DFT results

CuV<sub>5</sub>Si<sub>2</sub> (No. 115) by PET-OMat-S (machine-learned potential) → cell volume (Z = 1) 103.6 Å³
C<sub>10</sub>H<sub>16</sub>O<sub>4</sub> (No. 2) by r2SCAN+rVV10 → cell volume (Z = 2) 442.2 Å³